MACE-MPA-0 (machine-learned potential) gives orthorhombic Cr₆FeCoB₄ (Amm2, No. 38) a conventional cell volume of 219.3 Å³ and a number of formula units Z of 2.